First-principles data

r2SCAN run on monoclinic Cu(IO3)2 (10-1) surface (P2_1, #4), O (out of IO) termination above O, I (out of IO) and IO, from the bulk band edges finished: surface electron affinity (EA) = 5.3 eV
r2SCAN run on monoclinic BaCr(PO4)2 (11-2) surface (C2/m, #12), O termination above O and 2 O, from the bulk band edges finished: surface electron affinity (EA) = 6.9 eV
r2SCAN+rVV10 run on orthorhombic Ba2ZnS3 (101) surface (Pnma, #62), a half layer of Zn termination above 2 S, from the bulk band edges finished: surface electron affinity (EA) = 3.0 eV
r2SCAN run on thiospinel ZnCr2S4 (100) surface, a half layer of Zn termination above 2 S, from the bulk band edges finished: surface electron affinity (EA) = 5.3 eV
r2SCAN run on monoclinic Ag2HgGeSeTe3 (010) surface (Cm, #8), 4.4 Å film finished: surface electron affinity (EA) = 3.9 eV
HSE06 run on rhombohedral Ba2MnB6O12 (01-15) surface (R-3, #148), O termination above O, O and B, from the bulk band edges finished: surface electron affinity (EA) = 0.7 eV
r2SCAN run on tetragonal Sr3Cu2Sc2O5S2 (101) surface (I4/mmm, #139), ScO termination above O, from the bulk band edges finished: surface electron affinity (EA) = 1.7 eV
HSE06 run on monoclinic LiGaAs2O7 (001) surface (C2, #5), a half layer of LiGa termination above O, from the bulk band edges finished: surface electron affinity (EA) = 4.7 eV
PBEsol run on monoclinic Pb2HgO2Cl2 (010) surface (C2/m, #12), 7.8 Å film finished: surface electron affinity (EA) = 3.2 eV
r2SCAN run on orthorhombic Dy2ZrS5 (110) surface (Pnma, #62), S termination above 2 S, from the bulk band edges (remark: 4f levels left out) finished: surface electron affinity (EA) = 4.3 eV
r2SCAN run on CsNS2O4F2 (P21/c), (010) surface, ending in O over O and SO2, from the bulk band edges finished: surface electron affinity (EA) = 1.5 eV
r2SCAN run on tetragonal Sr2GaNbO6 (001) surface (I4/m, #87), Sr2O2 termination above GaNbO4, from the bulk band edges finished: surface electron affinity (EA) = 0.4 eV
HSE06 run on tetragonal Mg2SnSiP4 (110) surface (I-4, #82), MgSiP2 termination above P, from the bulk band edges finished: surface electron affinity (EA) = 3.7 eV
HSE06 run on triclinic Tl4Nb2S11 (110) surface (P-1, #2), TlS3 termination above Tl, from the bulk band edges finished: surface electron affinity (EA) = 3.4 eV
r2SCAN run on monoclinic Ca3TeO6 (010) surface (P2_1/c, #14), O termination above O and CaO, from the bulk band edges finished: surface electron affinity (EA) = 2.6 eV
r2SCAN+rVV10 run on monoclinic AsTeS3 (011) surface (P2_1/c, #14), S termination above Te, from the bulk band edges finished: surface electron affinity (EA) = 5.0 eV
r2SCAN run on tetragonal HfTiNiSi2 (100) surface (I-4m2, #119), 3.8 Å film finished: surface electron affinity (EA) = 3.3 eV
r2SCAN run on orthorhombic Ba2Al6O11 (001) surface (Pnnm, #58), AlO2 (out of AlO4) termination above Ba4Al2O6, from the bulk band edges finished: surface electron affinity (EA) = 0.4 eV
r2SCAN run on MgZn2N2 (P-3m1), (10-11) surface, 7.7 Å film finished: surface electron affinity (EA) = 3.3 eV
HSE06 run on BaZn(CO3)F2 (P63/m), (10-12) surface, ending in F over O, from the bulk band edges finished: surface electron affinity (EA) = 1.5 eV
HSE06 run on IrF4 (Fdd2), (010) surface, ending in half a plane of F over half a plane of F and Ir, from the bulk band edges finished: surface electron affinity (EA) = 7.5 eV
r2SCAN+rVV10 run on triclinic Na2Ir(OH)6 (010) surface (P-1, #2), H termination above O, from the bulk band edges finished: surface electron affinity (EA) = 3.1 eV
LDA run on SrH2S2, 2D slab, two layers, parallel, H over S finished: electron affinity (EA) = 1.9 eV
r2SCAN run on orthorhombic K2TiF5 (100) surface (Immm, #71), 9.9 Å film finished: surface electron affinity (EA) = 1.7 eV